Calculated properties

[RPBE] W3TcGeAs5 (space group Cm), (100) surface: H adsorption energy (RPBE) = -0.39 eV, S adsorption energy (RPBE) = -1.17 eV, hydrogen adsorption energy minus sulfur adsorption energy calculated with the RPBE functional = 0.78 eV
[RPBE] Ti2CuGa5 (space group No. 123), (112) slab: H adsorption energy (RPBE) = -0.25 eV
[RPBE] Ni2Pa3B2N3 (space group No. 139), (001) slab: H adsorption energy (RPBE) = -0.32 eV, ΔE_CO* (RPBE) = -1.66 eV, ΔE(*H) − ΔE(*CO) (GGA-RPBE) = 1.34 eV
[RPBE] HfPd3 (space group No. 221), (111) slab: H adsorption energy (RPBE) = -0.48 eV
[RPBE] NpAu2Cd2 (space group No. 12), (10-1) slab: H adsorption energy (RPBE) = 0.29 eV, ΔE_CO* (RPBE) = -0.46 eV, ΔE(*H) − ΔE(*CO) (GGA-RPBE) = 0.75 eV
[RPBE] Y2Ir2Al (space group No. 71), (001) slab: H adsorption energy (RPBE) = -0.37 eV
[RPBE] L21 ScCu2Al, (110) slab: H adsorption energy (RPBE) = -0.52 eV, ΔE_CH3* (RPBE) = 0.52 eV, ΔE(*H) − ΔE(*CH3) (GGA-RPBE) = -1.04 eV
[RPBE] Mg6Rh4Pt2Al (space group No. 139), (001) slab: H adsorption energy (RPBE) = -0.17 eV, ΔE_CO* (RPBE) = -0.33 eV, ΔE(*H) − ΔE(*CO) (GGA-RPBE) = 0.16 eV
[RPBE] CoNiGa2Ge (space group P3m1), (10-10) surface: H adsorption energy (RPBE) = -0.11 eV, S adsorption energy (RPBE) = -0.91 eV, hydrogen adsorption energy minus sulfur adsorption energy calculated with the RPBE functional = 0.81 eV
[RPBE] PtPb3 (space group No. 148), (0001) slab: H adsorption energy (RPBE) = 0.19 eV
[RPBE] TmNi4In (space group No. 216), (100) slab: H adsorption energy (RPBE) = -0.49 eV, ΔE_CH3* (RPBE) = 0.60 eV, ΔE(*H) − ΔE(*CH3) (GGA-RPBE) = -1.09 eV
[RPBE] NdEuNi3As4 (space group No. 99), (001) slab: H adsorption energy (RPBE) = -0.21 eV, ΔE_CH3* (RPBE) = 0.63 eV, ΔE(*H) − ΔE(*CH3) (GGA-RPBE) = -0.84 eV
[RPBE] Hf2Te (space group No. 12), (001) slab: H adsorption energy (RPBE) = -0.55 eV, ΔE_OH* (RPBE) = -1.59 eV, ΔE(*H) − ΔE(*OH) (GGA-RPBE) = 1.04 eV
[RPBE] MgCuGe (space group No. 129), (001) slab: H adsorption energy (RPBE) = 0.14 eV, ΔE_CH3* (RPBE) = 1.11 eV, ΔE(*H) − ΔE(*CH3) (GGA-RPBE) = -0.97 eV